Simulation summary

compound  symmetry  method  remark  magnetic moment [μB/formula unit]
monoclinic LaCuS2  P2_1/c, monoclinic  GGA-PBE  -  0.00
rhombohedral Cs2LiGdI6  R-3m, rhombohedral  GGA-PBE  -  7.0
triclinic SrZnV(PO4)2  P-1, triclinic  r2SCAN+U  -  0.00
orthorhombic PbV4O12  Pbcn, orthorhombic  r²SCAN  -  0.00
orthorhombic RhFe3  Pmmn, orthorhombic  GGA-PBEsol  doubtful; another spin order may be lower  0.92
MnTcO3  Pnma  r2SCAN+U  -  0.00
TlAs3O8  P-3  HSE  -  0.00
rhombohedral SrZrN2  R-3m, rhombohedral  r²SCAN  -  0.00
rhombohedral GdBiBr6  R3, rhombohedral  r2SCAN+rVV10  the magnetic order is undecided  7.00
tetragonal Rb3Mg2Cl7  I4/mmm, tetragonal  r2SCAN+rVV10  -  0.00
monoclinic Ca24Mg7PtO32  C2/m, monoclinic  PBE0  -  2.00
trigonal BaCd2P2  P-3m1, trigonal  r²SCAN  -  0.00
tetragonal Ni2Pd5  I4/mmm, tetragonal  r²SCAN  -  3.2
CsCl-type SiCo  Pm-3m  DFT-LDA  -  0.15
Y3CoAlS7  P63  r²SCAN  -  0.00
orthorhombic ZrSnO4  Cmmm, orthorhombic  HSE  -  0.00